Computed values

MACE-MPA-0 (machine-learned potential) run on rhombohedral ZrNb3C3 (space group R3m, no. 160) finished: unit-cell volume (hexagonal axes) = 275.1 Å³, number of formula units Z = 3
r²SCAN run on tetragonal CrCu4 (space group I4/m, no. 87) finished: unit-cell volume = 122.1 Å³, number of formula units Z = 2
r²SCAN run on Li5IrO5 (space group C2/m) finished: unit-cell volume (Z = 2) = 204.4 Å³
r²SCAN run on monoclinic Tl2Al2Se3S (space group Pm, no. 6) finished: unit-cell volume = 240.2 Å³, number of formula units Z = 1